Simulation summary

MnO in P42/mnm
functional: HSE
largest atomic magnetic moment: 3.99 μ_B
volume magnetization μ0M: 0.00 T
magnetic energy difference ΔE = E_other − EFM (lowest-energy other order): -156 meV per magnetic atom
expt.: MnO (Fm-3m): ordered moment 4.79 μB (for Mn)